First-principles data

PET-OMat-S (machine-learned potential) predicts that ScGaAl2N4 [No. 65] has a cell volume V of 154.0 Å³ and a number of atoms in the cell of 16. r2SCAN meta-GGA gives MoSi2-type Ti2Zn a unit cell volume of 96.49 Å³ and a number of atoms in the cell of 6. r2SCAN meta-GGA predicts that Y3Ni2 [No. 65] has a unit cell volume of 228.9 Å³ and a number of atoms in the cell of 10. r2SCAN+rVV10 gives GaAl2MoTe6 [No. 1] a unit cell volume (Z = 8) of 2378 Å³. DFT (PBEsol) gives cubic dipotassium hexafluoromanganate a cell volume V (Z = 4) of 539.5 Å³. HSE06 hybrid DFT gives AuIn3O6 [No. 12] a unit cell volume of 286.6 Å³, a number of atoms in the cell of 20 and a volume per atom of 14.33 Å³. vdW-DF3-opt2 gives TiTaNbMo3 [Cmm2] a cell volume V of 195.3 Å³ and a number of atoms in the cell of 12. HISS gives Al3GaP2As2 [No. 38] a unit cell volume of 342.2 Å³ and a number of atoms in the cell of 16. r2SCAN meta-GGA gives Na2UW2O10 [No. 2] a volume of the unit cell (Z = 2) of 408.3 Å³ and a volume per atom of 13.61 Å³. DFT (PBEsol) gives Ga2AlN3 [No. 8] a volume of the conventional unit cell of 265.5 Å³ and a number of atoms in the cell of 24. r2SCAN+U+rVV10 gives Fr2WOCl5 [I4mm] a conventional cell volume (Z = 2) of 540.7 Å³. r2SCAN meta-GGA gives phoenicochroite (dilead chromate oxide) a unit-cell volume (32 atoms) of 519.7 Å³. DFT (PBEsol) gives MgTiN2 [No. 122] a cell volume of 198.3 Å³ and a number of atoms in the cell of 16. rVV10 gives ZrTe2 (zirconium(IV) telluride) [No. 166] a volume of the conventional unit cell (hexagonal axes, 18 atoms) of 573.5 Å³ and a volume per atom of 31.86 Å³. r2SCAN+rVV10 gives KMoPO5Cl [P4/nmm] a unit cell volume (18 atoms) of 300.3 Å³ and a volume per atom of 16.69 Å³. SevenNet-l3i5 (machine-learned potential) predicts that NbW2CrN2 [No. 99] has a cell volume V of 72.09 Å³ and a number of atoms in the cell of 6. PET-OMat-S (machine-learned potential) gives Pd5InP [No. 123] a conventional cell volume (Z = 1) of 111.4 Å³ and a volume per atom of 15.91 Å³. HSE06 hybrid DFT predicts that Hf3Sc3CoSb2 [P-62m] has a cell volume V (9 atoms) of 191.5 Å³. WC gives Ag2ZnSnS4 (AZTS) [No. 5] a volume of the unit cell of 363.9 Å³, a number of atoms in the cell of 16 and a volume per atom of 22.74 Å³. DFT (PBE) gives TlCl (thallium monochloride) [No. 225] a unit cell volume (Z = 4) of 276.9 Å³. HSE06 hybrid DFT predicts that Ca2GdYLi4Pb4 [C2/m] has a volume of the unit cell of 606.4 Å³ and a number of formula units Z of 2. r2SCAN+U gives Mn2FeV3(PO4)6 [P1] a unit cell volume of 438.5 Å³, a number of formula units Z of 1 and a volume per atom of 12.18 Å³. r2SCAN meta-GGA gives BeZnP4 [No. 78] a unit-cell volume of 431.8 Å³ and a number of atoms in the cell of 24. r2SCAN meta-GGA gives ZnP4 (zinc tetraphosphide) [No. 92] a volume of the conventional unit cell of 364.8 Å³, a number of formula units Z of 4 and a volume per atom of 18.24 Å³. SevenNet-0 (machine-learned potential) predicts that VTi3Si2Ge2 [No. 6] has a volume of the conventional unit cell of 120.4 Å³, a number of atoms in the cell of 8 and a volume per atom of 15.04 Å³. r2SCAN+U gives FeWO4 [Cmmm] a unit cell volume (12 atoms) of 131.4 Å³. r2SCAN meta-GGA predicts that Ta8SbSe [Pmma] has a volume of the conventional unit cell of 394.2 Å³ and a number of formula units Z of 2. DFT (PBE) predicts that WSe3 (tungsten triselenide) [No. 191] has a volume of the conventional unit cell (12 atoms) of 393.4 Å³. r2SCAN+rVV10 gives NH4B5O6(OH)4·2H2O [Aea2] a cell volume V (120 atoms) of 1098 Å³ and a volume per atom of 9.150 Å³. r2SCAN+rVV10 gives NaAg2SbCl8 [No. 2] a conventional cell volume of 299.4 Å³ and a number of formula units Z of 1. r2SCAN meta-GGA gives Pd2Ga [I4/mmm] a unit cell volume of 87.24 Å³ and a number of atoms in the cell of 6. vdW-DF-cx gives InCdF3 [Pm-3m] a conventional cell volume of 85.20 Å³, a number of atoms in the cell of 5 and a volume per atom of 17.04 Å³.